Calculations on trigonal Ga3Al2BN6 (space group P3m1, No. 156) with r2SCAN yield a cell volume V (Z = 1) of 122.6 Å³ and a volume per atom of 10.22 Å³.
Calculations on cubic Sr4Te3S (space group Pm-3m, No. 221) with PET-OMat-S (machine-learned potential) yield a volume of the conventional unit cell of 285.7 Å³, a number of formula units Z of 1 and a volume per atom of 35.72 Å³.
Calculations on trigonal SrNpTiO6 (space group P-31c, No. 163) with r2SCAN yield a unit cell volume (Z = 2) of 265.7 Å³.
With PBEsol, we obtain for orthorhombic Co5NiAl2 (space group Amm2, No. 38) a volume of the conventional unit cell (16 atoms) of 175.0 Å³.
With SCAN+rVV10, we obtain for monoclinic ZnAlSbTe (space group Cm, No. 8) a volume of the conventional unit cell of 228.6 Å³ and a number of atoms in the cell of 8.
Calculations on orthorhombic Tl2AgVSe4 (space group Fddd, No. 70) with r²SCAN+rVV10 yield a cell volume of 1757 Å³ and a number of formula units Z of 8.
Calculations on trigonal FeMnNi (space group P3m1, No. 156) with PBEsol yield a unit-cell volume (Z = 1) of 30.52 Å³.
With r2SCAN, we obtain for hexagonal RhGa2Al6 (space group P-62m, No. 189) a unit-cell volume (Z = 1) of 146.0 Å³ and a volume per atom of 16.22 Å³.
Calculations on monoclinic niobium(V) oxychloride (space group Cc, No. 9) with r²SCAN+rVV10 yield a unit cell volume (20 atoms) of 462.0 Å³.
With r²SCAN+rVV10, we obtain for hexagonal Th2OsTe (space group P6_3/mmc, No. 194) a unit cell volume (Z = 2) of 231.5 Å³.
Calculations on orthorhombic Ca2RuPdZn (space group Imm2, No. 44) with SOGGA11 yield a conventional cell volume (10 atoms) of 223.1 Å³.
With r²SCAN+rVV10, we obtain for Pb3(PF6)F5 (space group C2/m) a volume of the conventional unit cell of 413.4 Å³, a number of atoms in the cell of 30 and a volume per atom of 13.78 Å³.
With r2SCAN, we obtain for orthorhombic MoMn2B4 (space group Immm, No. 71) a unit cell volume of 119.7 Å³ and a number of atoms in the cell of 14.
With r²SCAN+D3(BJ), we obtain for triclinic HfTaSeTe3 (space group P1, No. 1) a cell volume of 165.1 Å³ and a number of atoms in the cell of 6.
Calculations on BaSnPbTe3 (space group C2/m) with PET-MAD-S 1.6 (machine-learned potential) yield a unit cell volume of 886.2 Å³, a number of formula units Z of 4 and a volume per atom of 36.93 Å³.
Calculations on NaLiHfMoO6 (space group R3) with PET-MAD-S 1.6+D3(BJ) (machine-learned potential) yield a conventional cell volume (hexagonal axes, 30 atoms) of 341.7 Å³.